First-principles data

Formula, Space group, Case, Functional, Result
intermetallic NiCu2Au2, "C2/m, #12", -, DFT (r2SCAN), imaginary part of the interband dielectric function at 3 eV 9.4; imaginary part of the interband dielectric function at 5 eV 5.1
Mg4IrPtSi2 (magnesium iridium platinum silicide), "P-6m2, #187", same cell size and shape as Mg4IrPtAl2, DFT (r2SCAN), ρph(300 K) in the ab plane 6.946 uOhm cm; electron-phonon interaction constant lambda 0.189; 300 K electron mean free path 22.71 nm
CaLaAgSe3 (calcium lanthanum silver selenide), "P21/m, #11", -, PET-OMat-S (machine-learned potential), "lowest zone-center optical phonon frequency (negative if imaginary) 45.42 1/cm; direction-averaged lattice contribution to the thermal conductivity at 300 K 1.164 W/(m K); κl,avg (300 K, no isotope scattering) 1.171 W/(m K)"
Mg3(BO3)2, Pnnm, -, DFT (LDA), theoretical energy band gap 5.59 eV
Ce5Zr2O12, C2/m, -, r²SCAN+U, zz component of the Zr electric-field-gradient tensor in its principal axis system 4.77 ×10²¹ V/m²; EFG asymmetry parameter η at the Zr site 0.21; unsigned quadrupole coupling constant (QCC) of Zr 20.3 MHz; highest Zr NQR frequency 6.03 MHz
SrHCl(001) (P4/nmm)/SrBi2Ta2O9(100) (Cmc21) junction, -, -, r²SCAN+rVV10 with HSE06 band edges, Ev(SrHCl) - Ev(SrBi2Ta2O9) 1.08 eV; Ec(SrHCl) - Ec(SrBi2Ta2O9) 2.38 eV
intermetallic MoMnRh6, "P4/mmm, #123", -, DFT (r2SCAN), formation energy -0.27 eV per atom
intermetallic BaCaSn2, "Cmcm, #63", -, DFT (r2SCAN), zz component of the Ba electric-field-gradient tensor in its principal axis system 10.2 ×10²¹ V/m²; EFG asymmetry parameter η at the Ba site 0.03; unsigned quadrupole coupling constant (QCC) of Ba 58.1 MHz; highest Ba NQR frequency 29.0 MHz; zz component of the Ca electric-field-gradient tensor in its principal axis system -0.90 ×10²¹ V/m²; EFG asymmetry parameter η at the Ca site 0.34